DFT results

## O4ScV (space group No. 63)
MACE-MPA-0 (machine-learned potential) results
volume of the unit cell: 329.9 Å³
number of atoms in the cell: 24

## C5Ta2TiW2 (space group No. 12)
PET-OMAD-S (machine-learned potential) results
volume of the unit cell (20 atoms): 209.3 Å³
volume per atom: 10.46 Å³

## Al2In2P3Sb (space group No. 8)
PBEsol results
volume of the unit cell: 395.6 Å³
number of atoms in the cell: 16

## CsO8Te3Y (space group No. 148)
PBEsol results
volume of the unit cell (hexagonal axes): 1335 Å³
number of formula units Z: 6

## MoRu2Si (space group P4/mmm)
r²SCAN results
volume of the unit cell (Z = 1): 53.66 Å³

## Ca3MnMo3NaO16 (space group No. 81)
r²SCAN+rVV10 results
volume of the unit cell: 306.0 Å³
number of atoms in the cell: 24

## beta-Li3PO4 (space group Pmn21)
PET-MAD-S 1.6 (machine-learned potential) results
volume of the unit cell: 152.9 Å³
number of atoms in the cell: 16

## Ba2BiRuO6 (space group R-3)
r²SCAN results
volume of the unit cell (hexagonal axes, 30 atoms): 457.2 Å³